DFT results

According to r²SCAN, Mn3Co4As (space group I4/mmm) has a computed band gap Eg of 0.00 eV.
According to HSE, ScAl2N3 (space group P3m1) (at 4 gigapascals) has a computed band gap Eg of 4.16 eV.